{"compound": "zircon-type LuVO4", "space_group": "I41/amd", "method": "r2SCAN", "thermal pressure at 300 K (a) [MPa/K]": 1.2, "thermal pressure at 300 K (b) [MPa/K]": 1.2, "thermal pressure at 300 K (c) [MPa/K]": 3.1}
{"compound": "FeB-type lanthanum monosilicide", "space_group": "Pnma", "method": "r2SCAN", "thermal pressure at 300 K (a) [MPa/K]": 2.0, "thermal pressure at 300 K (b) [MPa/K]": 2.2, "thermal pressure at 300 K (c) [MPa/K]": 1.9}